DFT results

r2SCAN+U predicts that NiTaO3 (P-1) has a volume of the conventional unit cell of 123.6 Å³ and a number of atoms in the cell of 10.
DFT (r2SCAN) predicts that Ta2MoC3 (P63/mmc) has a unit-cell volume of 129.7 Å³, a number of atoms in the cell of 12 and a volume per atom of 10.81 Å³.